Computed values

According to r2SCAN with HSE06 band edges, a Laᵢ center in rhombohedral La6 O12 W1 (space group R-3, No. 148) (remark: further charges may be stable) has a unpaired electrons (charge +3) of 0.00, a unpaired electrons (charge +2) of 1 and a unpaired electrons (charge 0) of 1.

According to r2SCAN with HSE06 band edges, a V_{Na} center in orthorhombic Ag1 F5 Na4 (space group Immm, No. 71) (4i site at (0, 0, 0.4)) (remark: further charges may be stable; Its formation energy is below zero at every Fermi level, so either the crystal takes up this defect in bulk, or a competing phase that would limit it isn't listed) has a unpaired electrons (charge 0) of 1 and a unpaired electrons (charge -1) of 0.00.

According to r2SCAN+rVV10 with HSE06 band edges, a Ba_{Bi} center in monoclinic Ba1 Bi2 O4 (space group C2/m, No. 12) (4i site at (0.1, 0, 0.81)) (remark: further charges may be stable) has a unpaired electrons (charge +3) of 0.00, a unpaired electrons (charge 0) of 1 and a unpaired electrons (charge -1) of 0.00.

According to r2SCAN with HSE06 band edges, a N_{O} center in pyrochlore thulium titanate (48f lattice site located at 0.42, 0.12, 0.12) has a unpaired electrons (charge +3) of 0.00, a unpaired electrons (charge +2) of 1, a unpaired electrons (charge +1) of 0.00 and a unpaired electrons (charge -1) of 0.00.

According to r2SCAN with HSE06 band edges, Co on Cu's site in Tb3CuSiSe7 (space group P63) has a unpaired electrons (charge +1) of 3, a unpaired electrons (charge 0) of 2 and a unpaired electrons (charge -1) of 1.

At the r2SCAN with HSE06 band edges level, a Ce_{Cd} center in tetragonal Cd2 O1 Se1 (space group I-42d, No. 122) (remark: further charges may be stable) shows a unpaired electrons (charge +2) of 0.00 and a unpaired electrons (charge +1) of 1.

According to r2SCAN with HSE06 band edges, a N_{S} center in tetragonal Al2 C1 S1 (space group P-4m2, No. 115) (remark: further charges may be stable) has a unpaired electrons (charge 0) of 1 and a unpaired electrons (charge -1) of 0.00.

According to r2SCAN with HSE06 band edges, N on O's site in MgCdO2 (space group R-3m) has a unpaired electrons (charge +1) of 2, a unpaired electrons (charge 0) of 1 and a unpaired electrons (charge -1) of 0.00.

At the r2SCAN with HSE06 band edges level, a Cu_{Si} center in hexagonal Cu1 S7 Si1 Y3 (space group P6₃, No. 173) shows a unpaired electrons (charge +1) of 2, a unpaired electrons (charge 0) of 1, a unpaired electrons (charge -1) of 2, a unpaired electrons (charge -2) of 1 and a unpaired electrons (charge -3) of 0.00.

At the r2SCAN+rVV10 with HSE06 band edges level, an In_{Sn} center in monoclinic Al4 Se7 Sn1 (space group Pc, No. 7) shows a unpaired electrons (charge +1) of 0.00, a unpaired electrons (charge 0) of 1 and a unpaired electrons (charge -1) of 0.00.

According to r2SCAN with HSE06 band edges, an Oᵢ center in monoclinic Cl1 H2 O6 Rb1 Se2 Zn1 (space group P2/c, No. 13) has a unpaired electrons (charge +2) of 2, a unpaired electrons (charge +1) of 1, a unpaired electrons (charge 0) of 0.00, a unpaired electrons (charge -1) of 1 and a unpaired electrons (charge -2) of 0.00.

According to r2SCAN with HSE06 band edges, a Mg_{Sc} center in orthorhombic Al1 N2 Sc1 (space group Pmc2₁, No. 26) (remark: further charges may be stable) has a unpaired electrons (charge 0) of 1 and a unpaired electrons (charge -1) of 0.00.

At the r2SCAN+rVV10 with HSE06 band edges level, a Hf_{Ge} center in triclinic Ge4 S1 Se3 (space group P-1, No. 2) (2i site at (0.24, 0.62, 0.62)) (remark: further charges may be stable) shows a unpaired electrons (charge +2) of 0.00 and a unpaired electrons (charge +1) of 1.

At the r2SCAN with HSE06 band edges level, a Li_{Zn} center in trigonal Mg1 O2 Zn1 (space group P3m1, No. 156) (remark: further charges may be stable) shows a unpaired electrons (charge 0) of 1 and a unpaired electrons (charge -1) of 0.00.

At the r2SCAN with HSE06 band edges level, a Sr_{Sc} center in tetragonal O6 Sc2 Sr3 (space group I4/mmm, No. 139) shows a unpaired electrons (charge +1) of 0.00, a unpaired electrons (charge 0) of 1 and a unpaired electrons (charge -1) of 0.00.

At the r2SCAN with HSE06 band edges level, a F_{O} center in monoclinic rubidium lanthanum tungstate (space group C2/m, No. 12) (4i site at (0.08, 0, 0.91)) shows a unpaired electrons (charge +1) of 0.00, a unpaired electrons (charge 0) of 1 and a unpaired electrons (charge -1) of 0.00.

According to r2SCAN+rVV10 with HSE06 band edges, a P_{S} center in monoclinic S1 Se2 (space group C2, No. 5) has a unpaired electrons (charge 0) of 1 and a unpaired electrons (charge -1) of 0.00.

At the r2SCAN with HSE06 band edges level, a V_{In} center in cubic Ga1 In3 O6 (space group Ia-3, No. 206) shows a unpaired electrons (charge -3) of 0.00.

At the r2SCAN with HSE06 band edges level, a V_{O} center in monoclinic Bi1 La1 O4 (space group C2/c, No. 15) (8f lattice site located at 0.16, 0.29, 0.66) (remark: further charges may be stable) shows a unpaired electrons (charge +2) of 0.00, a unpaired electrons (charge +1) of 1 and a unpaired electrons (charge 0) of 0.00.

At the r2SCAN with HSE06 band edges level, a Li_{Zn} center in trigonal zinc sulfide (space group P3m1, No. 156) (on the 1b lattice site, (x, y, z) = (1/3, 2/3, 0.13)) (remark: further charges may be stable) shows a unpaired electrons (charge 0) of 1 and a unpaired electrons (charge -1) of 0.00.

According to r2SCAN with HSE06 band edges, N on O's site in ZnC2O4 (space group P21/c) (site 4e at 0.2 0.2 0.82) (remark: further charges may be stable) has a unpaired electrons (charge 0) of 1 and a unpaired electrons (charge -1) of 0.00.

According to r2SCAN with HSE06 band edges, a N_{O} center in monoclinic ditellurium pentoxide (space group P2₁, No. 4) (Wyckoff position 2a (0.03, 0.65, 0.1)) has a unpaired electrons (charge +3) of 0.00, a unpaired electrons (charge +2) of 1, a unpaired electrons (charge +1) of 0.00, a unpaired electrons (charge 0) of 1 and a unpaired electrons (charge -1) of 0.00.

At the r2SCAN with HSE06 band edges level, a N_{O} center in orthorhombic yttrium metaborate (space group Ibam, No. 72) (Wyckoff position 16k (0.15, 0.4, 0.15)) shows a unpaired electrons (charge +2) of 1, a unpaired electrons (charge +1) of 0.00, a unpaired electrons (charge 0) of 1 and a unpaired electrons (charge -1) of 0.00.

According to r2SCAN+rVV10 with HSE06 band edges, a Seᵢ center in monoclinic In2 Se1 Te2 (space group Cc, No. 9) has a unpaired electrons (charge +2) of 0.00, a unpaired electrons (charge +1) of 1 and a unpaired electrons (charge 0) of 0.00.